DFT results

rhombohedral AlZn2Au4Ca (R-3m, #166); r2SCAN meta-GGA; cell volume (hexagonal axes, 24 atoms): 442.6 Å³
tetragonal In4Rb (I4/mmm, #139); DFT (PBEsol); unit cell volume: 301.4 Å³; number of formula units Z: 2; volume per atom: 30.14 Å³
trigonal RhCsSe2 (P-3m1, #164); r2SCAN meta-GGA; cell volume V: 103.5 Å³; number of atoms in the cell: 4
body-centered cubic Si (Im-3m, #229); rev-vdW-DF2; volume of the unit cell: 29.93 Å³; number of atoms in the cell: 2